DFT results

r2SCAN predicts that Cu2MnCl4 (copper manganese chloride) (space group Cmmm, no. 65) has a largest atom-resolved magnetic moment of 4.37 μ_B, a net magnetization of 0.00 T and a min(E_non-FM) − EFM of -4 meV per magnetic atom. HSE06 predicts that Ba2SnOS3 (space group Ama2, no. 40) has a calculated band gap of 3.02 eV. PBEsol predicts that Sr2Cu2Cl (strontium copper chloride) (space group P-6m2, no. 187) has a resistivity of a square wire of width 8 nm at room temperature of 20.9 uOhm cm. the Bethe-Salpeter equation for an X-ray absorption spectrum (on r2SCAN's bands) gives cubic perovskite strontium lithium hydride a Bethe–Salpeter Li 1s photoabsorption cross section at the lowest-energy peak of 8.390 Mb.